First-principles data

r2SCAN meta-GGA run on BBaFO3Zn (P-6) finished: largest coupling of a longitudinal thickness vibration = 0.514 %, largest longitudinal piezoelectric strain coefficient = 3.2 pC/N, largest longitudinal piezoelectric stress coefficient = 0.25 C/m², largest transverse coefficient e31,f of a clamped film = 0.37 C/m², largest longitudinal piezoelectric voltage coefficient = 40.3 mV m/N, largest harvesting figure e31,f²/ε = 1.8 GPa